orthorhombic Bi$_2$GeS$_4$ (Pnma, orthorhombic) by r2SCAN+rVV10 => Ge–S nearest-neighbor distance 2.38 Å, Bi–S nearest-neighbor distance 2.66 Å
tetragonal AlCu$_2$Li (P4/mmm, tetragonal) by DFT-r2SCAN => Cu–Al nearest-neighbor distance 2.53 Å, Li–Cu nearest-neighbor distance 2.53 Å
ZrVFe4 (F-43m) by DFT-r2SCAN => shortest Fe–Fe distance 2.44 Å, V–Fe nearest-neighbor distance 2.87 Å, Zr–Fe nearest-neighbor distance 2.87 Å
tetragonal Ga$_3$Zn$_4$AgY$_2$ (P$\bar{4}$m2, tetragonal) by DFT-r2SCAN => Zn–Ga nearest-neighbor distance 2.38 Å, Ag–Zn nearest-neighbor distance 2.55 Å, Y–Ga nearest-neighbor distance 3.15 Å